First-principles data

DFT-PBE predicts that KMnI3 (Pnma) has a unit-cell volume of 744.6 Å³ and a number of formula units Z of 4. r²SCAN+rVV10 gives BaIn₂P₂ (P2₁/m, #11) a unit-cell volume of 544.2 Å³ and a number of atoms in the cell of 20.